Simulation summary

Compound & Space group & Theory & Unit cell volume (16 atoms) [Å³] \\
\hline
Hg3ZnSeSTe2 & Cm & DFT (LDA) & 449.7 \\